First-principles data

ZnNi₃S₄ [R3̄m] was studied in r2SCAN+rVV10, where its magnetic moment per formula unit equals 0.00 μB.

MgTi8O6 [P2/m] was studied in r²SCAN, where its net magnetic moment equals 0.00 μB/formula unit.

Co2ZnGeSi [P3m1] was studied in r²SCAN, where its total magnetic moment equals 0.00 μB per formula unit.

Within r²SCAN, Ti₃S [Cmcm] is found to have a total magnetic moment per formula unit of 0.00 μB.